First-principles data

Q: What does r²SCAN give for GeSb(PO4)3 (R-3)?
A: The unit cell volume (hexagonal axes) is 1264 Å³, the number of atoms in the cell is 102 and the volume per atom is 12.39 Å³.

Q: What does GGA-PBEsol give for HgCdZnMgSe<sub>4</sub> (No. 82)?
A: The unit cell volume is 419.9 Å³ and the number of atoms in the cell is 16.

Q: What does PET-OMat-S (machine-learned potential) give for Cu<sub>3</sub>NiSc<sub>4</sub> (No. 123)?
A: The unit cell volume is 134.6 Å³, the number of atoms in the cell is 8 and the volume per atom is 16.82 Å³.

Task: estimate the PET-OMat-S (machine-learned potential) result for AgCuIn2Se4 (Aem2).
Answer: volume of the unit cell 872.7 Å³, number of atoms in the cell 32 and volume per atom 27.27 Å³

Task: estimate the GGA-PBEsol result for CaCuHfO4 (I4mm).
Answer: cell volume (Z = 2) 160.0 Å³

Q: What does r²SCAN give for Co<sub>5</sub>U (No. 216)?
A: The cell volume (Z = 4) is 313.9 Å³.

Task: estimate the HSE result for VNa<sub>2</sub>LiSe<sub>4</sub> (No. 121).
Answer: volume of the unit cell (Z = 2) 409.0 Å³

Task: estimate the SevenNet-0 (machine-learned potential) result for HfZrSi2O8 (I-4m2).
Answer: unit cell volume 267.6 Å³, number of formula units Z 2 and volume per atom 11.15 Å³

Task: estimate the r2SCAN+rVV10 result for NiTaO4 (I41md).
Answer: volume of the unit cell (24 atoms) 252.2 Å³ and volume per atom 10.51 Å³

Task: estimate the r2SCAN-L result for Cu<sub>2</sub>Pt<sub>3</sub>Mo (No. 123).
Answer: cell volume V 86.07 Å³ and number of atoms in the cell 6

Task: estimate the r2SCAN+rVV10 result for FeRuTe2Se2 (Pm).
Answer: cell volume V 117.6 Å³, number of atoms in the cell 6 and volume per atom 19.60 Å³

Task: estimate the r²SCAN result for Al<sub>5</sub>Co<sub>6</sub>Fe (No. 164).
Answer: unit cell volume 136.6 Å³, number of formula units Z 1 and volume per atom 11.38 Å³